Simulation summary

When CB electrons in orthorhombic Na3NpO4(OH)2 [Fdd2] is calculated with r²SCAN + SOC (remark: The undoped crystal's own electrons and holes change the coefficient by 10 μV/K or more up to 10²⁰ per cm³ at 900 K, and the second set's often at heavier doping and lower temperature too. Those values, of which some even have their sign reversed, hang on the gap, and on giving electrons and holes the same relaxation time. r2SCAN usually makes a gap too narrow. HSE06 gives these bands a gap of 3.14 eV; The electrons are so heavy that they may hop rather than move in bands, which the calculation assumes), the Seebeck coefficient at 900 K (doping 1e+18 per cm³) is 797 μV/K.

We ran HSE06 + SOC on p-type carriers in trigonal Sr2(CN2)F2 [P-3m1] (remark: The holes are so heavy that they may hop rather than move in bands, which the calculation assumes) and found that its Seebeck coefficient at 900 K (doping 1e+18 per cm³) is 905 μV/K, its Seebeck coefficient at 900 K (doping 1e+19 per cm³) is 707 μV/K, its Seebeck coefficient at 900 K (doping 1e+20 per cm³) is 508 μV/K and its Seebeck coefficient at 900 K (doping 1e+21 per cm³) is 308 μV/K.

When p-type carriers in orthorhombic CaLa2O4 [Pnma] is calculated with HSE06 + SOC, the Seebeck coefficient at 900 K (doping 1e+18 per cm³) is 756 μV/K, the Seebeck coefficient at 900 K (doping 1e+19 per cm³) is 558 μV/K, the Seebeck coefficient at 900 K (doping 1e+20 per cm³) is 361 μV/K and the Seebeck coefficient at 900 K (doping 1e+21 per cm³) is 171 μV/K.

We ran r²SCAN + SOC on CB electrons in monoclinic Sn2WO5 [P2_1/c] and found that its Seebeck coefficient at 900 K (doping 1e+18 per cm³) is -708 μV/K, its Seebeck coefficient at 900 K (doping 1e+19 per cm³) is -509 μV/K, its Seebeck coefficient at 900 K (doping 1e+20 per cm³) is -311 μV/K and its Seebeck coefficient at 900 K (doping 1e+21 per cm³) is -116 μV/K.

When CB electrons in rhombohedral calcium cyanamide [R-3m] is calculated with HSE06 + SOC, the Seebeck coefficient at 900 K (doping 1e+18 per cm³) is -581 μV/K, the Seebeck coefficient at 900 K (doping 1e+19 per cm³) is -384 μV/K, the Seebeck coefficient at 900 K (doping 1e+20 per cm³) is -199 μV/K and the Seebeck coefficient at 900 K (doping 1e+21 per cm³) is -100 μV/K.

When p-type carriers in tetragonal Nb2Co2GaSb [I-42d] is calculated with HSE06 + SOC, the Seebeck coefficient at 900 K (doping 1e+18 per cm³) is 685 μV/K, the Seebeck coefficient at 900 K (doping 1e+19 per cm³) is 516 μV/K, the Seebeck coefficient at 900 K (doping 1e+20 per cm³) is 324 μV/K and the Seebeck coefficient at 900 K (doping 1e+21 per cm³) is 168 μV/K.

We ran r²SCAN + SOC on CB electrons in orthorhombic LiNO3·3H2O [Cmcm] and found that its Seebeck coefficient at 900 K (doping 1e+18 per cm³) is -765 μV/K, its Seebeck coefficient at 900 K (doping 1e+19 per cm³) is -567 μV/K, its Seebeck coefficient at 900 K (doping 1e+20 per cm³) is -368 μV/K and its Seebeck coefficient at 900 K (doping 1e+21 per cm³) is -173 μV/K.

We ran r²SCAN + SOC on p-type carriers in trigonal SrAl2Si2 [P-3m1] (remark: The undoped crystal's own electrons and holes change the coefficient by 10 μV/K or more up to 10²⁰ per cm³ at 300 K, up to 10²⁰ at 600 K and up to 10²¹ at 900 K, and the second set's often at heavier doping and lower temperature too. Those values, of which some even have their sign reversed, hang on the overlap, and on giving electrons and holes the same relaxation time. r2SCAN can close a real gap. HSE06 gives these bands no gap) and found that its Seebeck coefficient at 900 K (doping 1e+18 per cm³) is -57 μV/K, its Seebeck coefficient at 900 K (doping 1e+19 per cm³) is -56 μV/K, its Seebeck coefficient at 900 K (doping 1e+20 per cm³) is -41 μV/K and its Seebeck coefficient at 900 K (doping 1e+21 per cm³) is 71 μV/K.

We ran r²SCAN + SOC on p-type carriers in orthorhombic Ca2Bi2O7 [Imma] (remark: The undoped crystal's own electrons and holes change the coefficient by 10 μV/K or more up to 10¹⁹ per cm³ at 900 K, and the second set's often at heavier doping and lower temperature too. Those values, of which some even have their sign reversed, hang on the gap, and on giving electrons and holes the same relaxation time. r2SCAN usually makes a gap too narrow. HSE06 gives these bands a gap of 1.93 eV) and found that its Seebeck coefficient at 900 K (doping 1e+18 per cm³) is -89 μV/K, its Seebeck coefficient at 900 K (doping 1e+19 per cm³) is 613 μV/K, its Seebeck coefficient at 900 K (doping 1e+20 per cm³) is 443 μV/K and its Seebeck coefficient at 900 K (doping 1e+21 per cm³) is 245 μV/K.

We ran HSE06 + SOC on p-type carriers in cubic Li4(BH4)(NH2)3 [I2_13] (remark: The holes are so heavy that they may hop rather than move in bands, which the calculation assumes) and found that its Seebeck coefficient at 900 K (doping 1e+18 per cm³) is 850 μV/K, its Seebeck coefficient at 900 K (doping 1e+19 per cm³) is 652 μV/K, its Seebeck coefficient at 900 K (doping 1e+20 per cm³) is 453 μV/K and its Seebeck coefficient at 900 K (doping 1e+21 per cm³) is 256 μV/K.

When holes in MgTe [R3m] is calculated with r²SCAN + SOC, the Seebeck coefficient at 900 K (doping 1e+18 per cm³) is 695 μV/K, the Seebeck coefficient at 900 K (doping 1e+19 per cm³) is 497 μV/K, the Seebeck coefficient at 900 K (doping 1e+20 per cm³) is 301 μV/K and the Seebeck coefficient at 900 K (doping 1e+21 per cm³) is 125 μV/K.

We ran HSE06 + SOC on CB electrons in hexagonal Ca3GaN3 [P6_3/m] and found that its Seebeck coefficient at 900 K (doping 1e+18 per cm³) is -472 μV/K, its Seebeck coefficient at 900 K (doping 1e+19 per cm³) is -278 μV/K and its Seebeck coefficient at 900 K (doping 1e+20 per cm³) is -112 μV/K.